Simulation summary

La6AuIn (space group I4/mmm) was studied in r2SCAN, where its La 5d partial density of states at the Fermi level per eV per La atom equals 1.01, its La 4f partial density of states at the Fermi level per eV per La atom equals 0.11, its Au 5d partial density of states at the Fermi level per eV per Au atom equals 0.14, its In 5s partial density of states at the Fermi level per eV per In atom equals 0.038 and its In 5p partial density of states at the Fermi level per eV per In atom equals 0.51. Within r²SCAN+U, FeTi(PO4)2 (space group P1) is found to have an electron occupation of the 3d subshell per iron atom of 6.1, a centroid of the occupied Fe 3d PDOS (E_VBM = 0) of -4.43 eV, an electron occupation of the 3d subshell per titanium atom of 1.9, a centroid of the occupied Ti 3d PDOS (E_VBM = 0) of -6.62 eV, an electron occupation of the 3p subshell per phosphorus atom of 1.0 and a centroid of the occupied P 3p PDOS (E_VBM = 0) of -7.83 eV. Y2CSe (space group R3m) (at 600 K) was studied in r2SCAN, where its cutoff frequency for 50% of the phonon heat transport equals 95 cm^-1 and its cutoff frequency for 90% of the phonon heat transport equals 167 cm^-1. Within r²SCAN+rVV10, Sr3PdAs4 (space group Immm) is found to have an average Bader charge of Sr of 1.41 e, an average Bader charge of Pd of -0.30 e and an average Bader charge of As of -0.99 e. Sr2Cr2O7 (space group C2/m) was studied in r²SCAN+U shifted to the HSE06 gap, where its calculated excess of the optical onset over the energy gap equals 0.10 eV, its direct absorption onset at α = 10 μm⁻¹ equals 2.39 eV and its direct absorption coefficient at 589 nm equals 0.00 per μm. Within r²SCAN+rVV10, SbF4 (space group P21/c) is found to have an electron occupation of the 5s subshell per antimony atom of 1.2, a centroid of the occupied Sb 5s PDOS (E_VBM = 0) of -5.79 eV, an electron occupation of the 5p subshell per antimony atom of 0.9, a centroid of the occupied Sb 5p PDOS (E_VBM = 0) of -4.43 eV, an electron occupation of the 2p subshell per fluorine atom of 5.6 and a centroid of the occupied F 2p PDOS (E_VBM = 0) of -3.08 eV. Within HSE06+D3(BJ), C34H22S4 (space group C2/m) (at p = 1.5 GPa) is found to have a calculated smallest direct gap of 1.083 eV and a directional harmonic mean hole mass ⟨1/m_h*⟩⁻¹ of 0.886 m_0. Ba4PdO6 (space group R-3c) was studied in HSEsol, where its volume equals 16.7 A^3/atom.